Formula  Symmetry  observed  Functional  Cohesive energy per atom with spin-orbit coupling (SOC) [eV/atom]
CaCuPtO4  C2/c  -  r²SCAN  4.67
KWO2F3  Imma  -  r²SCAN  5.16
Na3PtRh3O8  R-3m  -  r²SCAN  4.35
tantalum(III) nitride (TaN)  I41md  TaN (hexagonal, P-62m): cohesive energy 7.8 eV per atom (atomization enthalpy at 298 K, thermochemical cycle)  r²SCAN  7.44
Ca2Hf3O8  C2/m  -  r²SCAN  7.08
ScTaAl4  F-43m  -  r²SCAN  4.71
Li2Cu2HfS4  C2/m  -  r²SCAN  4.39
KCaTaS4  P21/m  -  r²SCAN+rVV10  4.94
LiHfF5  C2/c  -  r²SCAN  5.49
TaC10N2H10Cl4  C2/m  -  r²SCAN+rVV10  4.90
Rb2TiOs3O12  C2  -  r²SCAN  5.20
La2NbIr4Si3  P-4m2  -  r²SCAN  6.37
Ca4HfN4  P-1  -  r²SCAN  5.08